First-principles data

| formula | symmetry | functional | Y 4d partial density of states at the Fermi level per eV per Y atom | Cm-6d N(EF) in states per eV per Cm atom | Cm-5f N(EF) in states per eV per Cm atom | N 2p partial density of states at the Fermi level per eV per N atom |
|---|---|---|---|---|---|---|
| Y2CmN3 | P-3m1 | r2SCAN | 0.018 | 0.021 | 0.038 | 0.039 |